DFT results

Crystal	Symmetry	Theory	Unit cell volume [Å³]	Number of formula units Z	Volume per atom [Å³]
CuInO3	Pnma	hybrid DFT (HSE06)	204.8	4	10.24